formula	symmetry	system	functional	result	lab value
rhombohedral perovskite NbKO3	-	-	r²SCAN+D3(BJ)-ATM	static dielectric constant 37.5	NbKO3 (Amm2): static permittivity 700 (293 K, approximate value)
Ga4In2PSb5	P3m1	+2.4% biaxial strain in the (11-20) plane, other dimensions held	MACE-MPA-0 (machine-learned potential)	lowest optical phonon frequency at Γ (imaginary shown as negative) 25.45 1/cm	-
CuYBaTe3	No. 63	V_Y, Δμ at the growth limit of lowest defect ΔHf	r²SCAN+rVV10 with HSE06 band edges	E_f(q = +1, EF = E_VBM) 2.03 eV; E_f(q = -3, EF = E_VBM) 3.09 eV	-
TiHf6Sb2	No. 189	-	r2SCAN	N_5d(EF) of Hf in states/(eV·Hf atom) 0.37; N_3d(EF) of Ti in states/(eV·Ti atom) 0.51; N_5s(EF) of Sb in states/(eV·Sb atom) 0.004; N_5p(EF) of Sb in states/(eV·Sb atom) 0.039	-
InBiF6	No. 148	electrons in the conduction band	r²SCAN + spin-orbit coupling	maximum PF/τ at 300 K 16 ×10¹⁰ W/(m K² s); maximum PF/τ at 600 K 33 ×10¹⁰ W/(m K² s); maximum PF/τ at 900 K 38 ×10¹⁰ W/(m K² s)	-
Sn4InMg8	No. 221	-	r2SCAN	distance between the nearest magnesium and tin atoms 2.93 angstrom; distance between the nearest magnesium and indium atoms 3.04 angstrom	-
BiNi6V	No. 123	ε_biax = -1% in the (001) plane	SevenNet-0 (machine-learned potential)	lowest optical phonon frequency at Γ (imaginary shown as negative) 65.03 1/cm	-
NpCs6O6	No. 148	-	r²SCAN+U	average volume per atom 25.0 Å³ per atom	-